Formula  Space group  Functional  Optical dielectric constant (real part, 633 nm)  Absorptive part ε_2 of the complex permittivity for 633 nm light
SrIr2Al10  Cmcm, #63  r2SCAN  7.6  36
Mo2GeB  P6_3/mmc, #194  r2SCAN  -0.36  23
MgGa3Al  Cmce, #64  r2SCAN  -38  38
Ca2Au3Zn4In  P-4m2, #115  r2SCAN  -18  14
SrPtAuIn2  P4/nmm  r2SCAN  -12  16
TaRu2  Cmmm, #65  r2SCAN  4.1  28
Ta5FeRu4  P4/mmm  r2SCAN  8.3  22
Pd4P  I4_1/a, #88  r2SCAN  -8.1  16
Pd3AuSn2  Pmc2_1, #26  r2SCAN  -6.4  14
Sr3Cu2Ag4  C2/m, #12  r2SCAN  -6.8  13
Ca3Pd3Ge  Cmcm, #63  r2SCAN  -6.2  9.4
YZr4Zn5  P4/mmm, #123  r2SCAN  4.4  25